{"formula": "SrGaCmO4", "sg": "I4mm", "xc": "DFT (r2SCAN)", "effective mass of holes in the a–b plane [m₀]": 2.1, "effective mass of holes in the c direction [m₀]": 3.2}
{"formula": "Sr2TiO(PO4)2", "sg": "Cc", "xc": "DFT (r2SCAN)", "mean vibrational wavenumber of the Sr sublattice [cm⁻¹]": 126, "mean vibrational wavenumber of the Ti sublattice [cm⁻¹]": 316, "mean vibrational wavenumber of the P sublattice [cm⁻¹]": 639, "mean vibrational wavenumber of the O sublattice [cm⁻¹]": 493}
{"formula": "PdAu4In2", "sg": "Cmmm", "xc": "DFT (r2SCAN)", "ΔH_f [eV/atom]": -0.2}
{"formula": "double perovskite Sr2InTaO6", "case": "600 K", "xc": "DFT (r2SCAN)", "third- to second-order force ratio F_3/F_2 in percent at classical thermal displacements": 21, "four-phonon percentage of the total scattering rate of heat-carrying phonons": 16, "percentage contribution of tunneling to thermal conductivity": 30}
{"formula": "intermetallic BaPdIn2", "sg": "Cmcm", "xc": "DFT (r2SCAN)", "EFG V_zz (Ba) [×10²¹ V/m²]": 9.93, "electric field gradient asymmetry η at the barium nucleus": 0.56, "magnitude of C_Q(Ba) [MHz]": 56.6, "highest NQR transition frequency for Ba [MHz]": 29.8, "EFG V_zz (Pd) [×10²¹ V/m²]": 7.67, "electric field gradient asymmetry η at the palladium nucleus": 0.17}
{"formula": "iridium zinc boride (Ir11Zn6B6)", "sg": "Pmmm", "xc": "DFT (r2SCAN)", "unscreened Drude ħω_p [eV]": 3.06, "minimum unscreened plasma energy over polarizations [eV]": 2.53, "lowest volume plasmon energy E_p [eV]": 23.94, "solar absorptance of an opaque sample [%]": 49, "visible transmittance T_vis at a film thickness of 10 nm [%]": 26, "width of the energy range where the principal components of Re ε differ in sign [eV]": 0.00}
{"formula": "RhSbS4", "sg": "C2/m", "case": "n-type carriers", "xc": "HSE06 + spin-orbit coupling", "Seebeck coefficient at 600 K and a carrier concentration of 1e+18 cm⁻³ [μV/K]": -708, "Seebeck coefficient at 600 K and a carrier concentration of 1e+19 cm⁻³ [μV/K]": -509, "Seebeck coefficient at 600 K and a carrier concentration of 1e+20 cm⁻³ [μV/K]": -312, "Seebeck coefficient at 600 K and a carrier concentration of 1e+21 cm⁻³ [μV/K]": -120}
{"formula": "YMgAgAl", "sg": "F-43m", "xc": "DFT (r2SCAN)", "ΔH_f [eV/atom]": -0.3}
{"formula": "Ca2Th4P5", "sg": "P-3m1", "case": "wavelength: 555, thickness: 200", "xc": "DFT (PBEsol)", "variation of reflectance R with polarisation at 555 nm [points]": 3}
{"formula": "Ba3GeSe4", "sg": "Pmn21", "xc": "r2SCAN and r2SCAN+rVV10", "remark": "has imaginary modes", "ε_∞": 5.53, "real part of the refractive index": 2.35, "Δn": 0.182, "reflectance in the transparent region below the gap": 0.163, "α_el [Å³ per formula unit]": 39.3, "maximum polar LO phonon wavenumber [cm⁻¹]": 214}
{"formula": "calcium aluminum germanide (Ca2AlGe)", "sg": "Amm2", "xc": "DFT (r2SCAN)", "EFG V_zz (Al) [×10²¹ V/m²]": -1.12, "electric field gradient asymmetry η at the aluminum nucleus": 0.33, "magnitude of C_Q(Al) [MHz]": 3.96, "highest NQR transition frequency for Al [MHz]": 1.16, "EFG V_zz (Ge) [×10²¹ V/m²]": -1.32, "electric field gradient asymmetry η at the germanium nucleus": 0.83}
{"formula": "silver protactinium fluoride (Ag2PaF8)", "sg": "Fmm2", "xc": "DFT (r2SCAN)", "DOS at the Fermi level (SOC included) [per eV per atom]": 0.07}
{"formula": "Ti4C3N", "sg": "Pm-3m", "xc": "DFT (r2SCAN)", "phonon energy ħω below which 50% of the resistivity ρ(77 K) arises [meV]": 23}
{"formula": "Cs2In2As2O", "sg": "C2/m", "xc": "SCAN", "remark": "doubtful: it includes the strain energy of another functional's geometry", "ΔH_f [eV/atom]": -0.9}
{"formula": "intermetallic Fe5Co2Ni", "sg": "R3m", "case": "+2.4% (0001) biaxial strain", "xc": "PET-OMat-S (machine-learned potential)", "elastic strain energy [meV per atom]": 14.82, "average of the two in-plane principal stresses (tension taken as positive) [GPa]": 8.380}
{"formula": "lanthanum cobalt germanide (LaCoGe2)", "sg": "Cmcm", "xc": "DFT (r2SCAN)", "remark": "metallic, and in good metals electrons carry most of the heat", "bulk modulus divided by modulus of rigidity": 1.73, "speed of sound (longitudinal) [km/s]": 4.75, "shear wave velocity [km/s]": 2.71, "Debye-averaged speed of sound [km/s]": 3.02, "Debye temperature T_D [K]": 334, "minimum lattice thermal conductivity κ_min [W/(m·K)]": 0.78}
{"formula": "lithium chloride (LiCl2)", "sg": "P-1", "case": "(1 0 0) facet, film thickness 17.5 Å", "xc": "BLYP+D3", "E_vac − E_CBM [eV]": 4.1}
{"formula": "ThOS", "sg": "P4/nmm", "case": "hole-type charge carriers", "xc": "r2SCAN + spin-orbit coupling", "maximum power factor divided by relaxation time at 300 K [×10¹⁰ W/(m K² s)]": 6.3, "maximum power factor divided by relaxation time at 600 K [×10¹⁰ W/(m K² s)]": 17, "maximum power factor divided by relaxation time at 900 K [×10¹⁰ W/(m K² s)]": 31}
{"formula": "strontium yttrium selenide (SrY4Se5)", "sg": "C2/m", "xc": "r2SCAN+rVV10", "Fermi-level DOS projected onto Sr 4d orbitals (per eV per Sr atom)": 0.24, "Fermi-level DOS projected onto Y 4d orbitals (per eV per Y atom)": 0.79, "Fermi-level DOS projected onto Se 4p orbitals (per eV per Se atom)": 0.059}
{"formula": "amorphous Hf–Al–Zr–O–N (14.2 at.% Hf, 13.8 at.% Al, 11.4 at.% Zr, 37.5 at.% O and 23 at.% N)", "xc": "r2SCAN+rVV10", "remark": "a learned potential made the glass", "mass density ρ_m [g/cc]": 6.59}
{"formula": "intermetallic PtHg2", "sg": "P4/mmm", "xc": "LAK", "longitudinal sound speed c_l [km/s]": 2.53, "transverse sound speed c_T [km/s]": 1.12, "Debye temperature T_D [K]": 125, "measured": "Debye temperature = 167 K (tetragonal, 199Hg Mössbauer recoil-free fraction)"}
{"formula": "intermetallic HfTa5Mn6", "sg": "Cmmm", "xc": "DFT (r2SCAN)", "imaginary part of the interband dielectric function at 0.5 eV": 5.0, "imaginary part of the interband dielectric function at 0.75 eV": 8.8, "imaginary part of the interband dielectric function at 1 eV": 10, "imaginary part of the interband dielectric function at 1.25 eV": 12, "imaginary part of the interband dielectric function at 1.5 eV": 21, "imaginary part of the interband dielectric function at 2 eV": 34}
{"formula": "NbTeI", "sg": "R3m", "xc": "hybrid DFT (HSE06)", "calculated direct band gap [eV]": 1.09}
{"formula": "NaYbF4", "sg": "P1", "xc": "DFT (r2SCAN)", "saturation magnetization [T]": 0.17}